Calculated properties

VMo3N4 (P-6m2, #187), +1.2% shear strain between [0001] and [1-100] / PBEsol+DMFT / γ_el: 8.432 mJ/(mol K²)
ordered GaAs0.5P0.5 (Cm, #8) / GGA-PBEsol / orientation-averaged linear thermal expansion coefficient α_L(300 K): 4.972 ppm/K / Grüneisen constant γ at 300 K: 0.649 / heat capacity at constant pressure (300 K): 45.28 J/(mol K) / S at 298.15 K: 59.84 J/(mol K) [experiment: GaAs0.5P0.5 (alloy, F-43m): linear thermal expansion coefficient = 5.91 10⁻⁶/K (lattice constant measurements)]
Hf3Cu5 (P4/mmm, #123) / r²SCAN / energy above the ground-state hull: 60 meV atom⁻¹ / crystal binding energy relative to isolated atoms: 4.95 eV per atom / total density of states (TDOS) at E_F: 0.37 per eV per atom / bare Sommerfeld coefficient: 7.04 mJ/(mol K²) / density: 11.57 g/cc / spin-orbit-corrected formation energy per atom: -0.128 eV per atom
Nb3S (I-42m) / r²SCAN / energy above the ground-state hull: 49 meV atom⁻¹ / crystal binding energy relative to isolated atoms: 6.13 eV per atom / total density of states (TDOS) at E_F: 0.50 per eV per atom / bare Sommerfeld coefficient: 4.68 mJ/(mol K²) / density: 7.93 g/cc
Tb2Ni2Sn (P4/mbm) / PBEsol+DMFT / γ_el: 8.000 mJ/(mol K²)
PdGeTe4 (P2/m, #10) / r2SCAN+rVV10 / energy above the ground-state hull: 23 meV atom⁻¹ / crystal binding energy relative to isolated atoms: 3.26 eV per atom / total density of states (TDOS) at E_F: 0.42 per eV per atom / bare Sommerfeld coefficient: 5.88 mJ/(mol K²) / density: 7.47 g/cc / spin-orbit-corrected formation energy per atom: -0.172 eV per atom
perovskite CaMoO3 / r2SCAN+U, quasi-harmonic to first order, at constant pressure, with the electrons' part, if any / heat capacity at constant pressure at 300 K (r2SCAN+U): 99.5 J/(mol K)
CoNi7 (P-6m2, #187) / r²SCAN / energy above the ground-state hull: 46 meV atom⁻¹ / crystal binding energy relative to isolated atoms: 4.62 eV per atom / total density of states (TDOS) at E_F: 1.56 per eV per atom / bare Sommerfeld coefficient: 29.44 mJ/(mol K²) / density: 9.24 g/cc
ScFe6Ge4 (R-3m, #166), (0001) facet, 13.1 Å film / PBEsol+DMFT (remark: not the ground state) / γ_el: 319.8 mJ/(mol K²)
Hf4Co2Al5 (P2/m, #10) / r²SCAN / energy above the ground-state hull: 109 meV atom⁻¹ / crystal binding energy relative to isolated atoms: 5.21 eV per atom / total density of states (TDOS) at E_F: 0.36 per eV per atom / bare Sommerfeld coefficient: 9.5 mJ/(mol K²) / density: 8.45 g/cc / spin-orbit-corrected formation energy per atom: -0.410 eV per atom
ordered Hf0.25Zr0.75O2 (P1, #1) / r²SCAN / 50 K vibrational entropy: 2.1 J/(mol K) / 100 K vibrational entropy: 10.5 J/(mol K) / 200 K vibrational entropy: 32.4 J/(mol K) / 298 K vibrational entropy: 52.5 J/(mol K) / 600 K vibrational entropy: 97.2 J/(mol K) / 1000 K vibrational entropy: 133.5 J/(mol K)
Y2NiSn4 (Amm2, #38) / r²SCAN / energy above the ground-state hull: 27 meV atom⁻¹ / crystal binding energy relative to isolated atoms: 4.30 eV per atom / total density of states (TDOS) at E_F: 0.37 per eV per atom / bare Sommerfeld coefficient: 6.09 mJ/(mol K²) / density: 7.06 g/cc / spin-orbit-corrected formation energy per atom: -0.590 eV per atom